First-principles data

Q: What does PBEsol give for BaFe2PBi (I4mm)?
A: The cell volume (Z = 2) is 206.9 Å³.

Q: What does PBEsol give for Ba4S3Te (Pmmm)?
A: The cell volume is 274.5 Å³, the number of formula units Z is 1 and the volume per atom is 34.31 Å³.

Q: What does PET-OMAD-S (machine-learned potential) give for PtS2 (Pa-3)?
A: The cell volume is 196.1 Å³, the number of atoms in the cell is 12 and the volume per atom is 16.34 Å³.

Q: What does r2SCAN give for AlB2-type TiB2?
A: The cell volume is 25.62 Å³ and the number of atoms in the cell is 3.